r²SCAN+rVV10 run on V₂Au₃P₃ (P2₁/m) finished: volume of the conventional unit cell = 970.9 Å³, number of atoms in the cell = 64, volume per atom = 15.17 Å³